First-principles data

| Crystal | Space group | Functional | Electron band mass [m_e] |
|---|---|---|---|
| CsGe$_2$Cl$_5$ | I4/mcm, tetragonal | r²SCAN+rVV10 | 0.49 |